r2SCAN+rVV10 gives C<sub>14</sub>H<sub>12</sub>CdN<sub>8</sub>S<sub>2</sub> (space group P-1, no. 2) a heat capacity C<sub>v</sub> at 50 K of 107 J/(mol K), a heat capacity C<sub>v</sub> at 100 K of 200 J/(mol K), a heat capacity C<sub>v</sub> at 200 K of 311 J/(mol K), a heat capacity C<sub>v</sub> at 298 K of 400 J/(mol K), a heat capacity C<sub>v</sub> at 600 K of 607 J/(mol K) and a heat capacity C<sub>v</sub> at 1000 K of 744 J/(mol K).

r2SCAN meta-GGA gives Sr2AlO3F (space group P4/nmm) a heat capacity C<sub>v</sub> at 50 K of 21.0 J/(mol K), a heat capacity C<sub>v</sub> at 100 K of 63.0 J/(mol K), a heat capacity C<sub>v</sub> at 200 K of 114.8 J/(mol K), a heat capacity C<sub>v</sub> at 298 K of 140.0 J/(mol K), a heat capacity C<sub>v</sub> at 600 K of 164.5 J/(mol K) and a heat capacity C<sub>v</sub> at 1000 K of 170.8 J/(mol K).

r2SCAN meta-GGA gives BaZnP2O7 (space group P-1) a heat capacity C<sub>v</sub> at 50 K of 40 J/(mol K), a heat capacity C<sub>v</sub> at 100 K of 88 J/(mol K), a heat capacity C<sub>v</sub> at 200 K of 147 J/(mol K), a heat capacity C<sub>v</sub> at 298 K of 185 J/(mol K), a heat capacity C<sub>v</sub> at 600 K of 239 J/(mol K) and a heat capacity C<sub>v</sub> at 1000 K of 260 J/(mol K).

r2SCAN meta-GGA predicts that lanarkite (dilead oxide sulfate) (Pb2O(SO4)) has a heat capacity C<sub>v</sub> at 50 K of 59.2 J/(mol K), a heat capacity C<sub>v</sub> at 100 K of 90.4 J/(mol K), a heat capacity C<sub>v</sub> at 200 K of 124.8 J/(mol K), a heat capacity C<sub>v</sub> at 298 K of 147.2 J/(mol K), a heat capacity C<sub>v</sub> at 600 K of 179.2 J/(mol K) and a heat capacity C<sub>v</sub> at 1000 K of 191.2 J/(mol K). Experiment gives it a heat capacity of 150.16 J/(mol K) (298 K).

r2SCAN+rVV10 predicts that PtSbSr (space group P-6m2, no. 187) has a heat capacity C<sub>v</sub> at 50 K of 39.3 J/(mol K), a heat capacity C<sub>v</sub> at 100 K of 60.6 J/(mol K), a heat capacity C<sub>v</sub> at 200 K of 70.5 J/(mol K), a heat capacity C<sub>v</sub> at 298 K of 72.9 J/(mol K), a heat capacity C<sub>v</sub> at 600 K of 74.4 J/(mol K) and a heat capacity C<sub>v</sub> at 1000 K of 74.7 J/(mol K).

r2SCAN meta-GGA gives MgZnSi2O6 (space group C2/c) a heat capacity C<sub>v</sub> at 50 K of 18 J/(mol K), a heat capacity C<sub>v</sub> at 100 K of 58 J/(mol K), a heat capacity C<sub>v</sub> at 200 K of 123 J/(mol K), a heat capacity C<sub>v</sub> at 298 K of 164 J/(mol K), a heat capacity C<sub>v</sub> at 600 K of 218 J/(mol K) and a heat capacity C<sub>v</sub> at 1000 K of 237 J/(mol K).

r2SCAN meta-GGA predicts that O<sub>6</sub>PtSbSr<sub>2</sub> (space group C2/m, no. 12) has a heat capacity C<sub>v</sub> at 50 K of 40 J/(mol K), a heat capacity C<sub>v</sub> at 100 K of 95 J/(mol K), a heat capacity C<sub>v</sub> at 200 K of 163 J/(mol K), a heat capacity C<sub>v</sub> at 298 K of 198 J/(mol K), a heat capacity C<sub>v</sub> at 600 K of 233 J/(mol K) and a heat capacity C<sub>v</sub> at 1000 K of 243 J/(mol K).

r2SCAN meta-GGA predicts that rock-salt InN (space group Fm-3m) has a heat capacity C<sub>v</sub> at 50 K of 7.4 J/(mol K), a heat capacity C<sub>v</sub> at 100 K of 20.2 J/(mol K), a heat capacity C<sub>v</sub> at 200 K of 35.4 J/(mol K), a heat capacity C<sub>v</sub> at 298 K of 41.8 J/(mol K), a heat capacity C<sub>v</sub> at 600 K of 47.6 J/(mol K) and a heat capacity C<sub>v</sub> at 1000 K of 49.0 J/(mol K). When InN (wurtzite, P63mc) is measured, the heat capacity is 41.2 J/(mol K) (300 K).

r2SCAN meta-GGA predicts that wurtz-stannite Cu<sub>2</sub>HgS<sub>4</sub>Si has a heat capacity C<sub>v</sub> at 50 K of 56.8 J/(mol K), a heat capacity C<sub>v</sub> at 100 K of 105.6 J/(mol K), a heat capacity C<sub>v</sub> at 200 K of 157.6 J/(mol K), a heat capacity C<sub>v</sub> at 298 K of 177.6 J/(mol K), a heat capacity C<sub>v</sub> at 600 K of 193.6 J/(mol K) and a heat capacity C<sub>v</sub> at 1000 K of 197.6 J/(mol K).

r2SCAN+rVV10 predicts that PdSe6Br2 (space group P-1) has a heat capacity C<sub>v</sub> at 50 K of 99.9 J/(mol K), a heat capacity C<sub>v</sub> at 100 K of 162.0 J/(mol K), a heat capacity C<sub>v</sub> at 200 K of 203.4 J/(mol K), a heat capacity C<sub>v</sub> at 298 K of 214.2 J/(mol K), a heat capacity C<sub>v</sub> at 600 K of 222.3 J/(mol K) and a heat capacity C<sub>v</sub> at 1000 K of 223.2 J/(mol K).

r2SCAN+rVV10 predicts that orthorhombic plumbous oxide (PbO) has a heat capacity C<sub>v</sub> at 50 K of 16.8 J/(mol K), a heat capacity C<sub>v</sub> at 100 K of 27.0 J/(mol K), a heat capacity C<sub>v</sub> at 200 K of 39.2 J/(mol K), a heat capacity C<sub>v</sub> at 298 K of 44.2 J/(mol K), a heat capacity C<sub>v</sub> at 600 K of 48.4 J/(mol K) and a heat capacity C<sub>v</sub> at 1000 K of 49.4 J/(mol K). Measurements on it find a heat capacity of 45.78 J/(mol K) (yellow, orthorhombic, 298 K).

r2SCAN+U gives Sr3MnTi2O9 (space group P-3m1) a heat capacity C<sub>v</sub> at 50 K of 44 J/(mol K), a heat capacity C<sub>v</sub> at 100 K of 128 J/(mol K), a heat capacity C<sub>v</sub> at 200 K of 240 J/(mol K), a heat capacity C<sub>v</sub> at 298 K of 296 J/(mol K), a heat capacity C<sub>v</sub> at 600 K of 350 J/(mol K) and a heat capacity C<sub>v</sub> at 1000 K of 364 J/(mol K).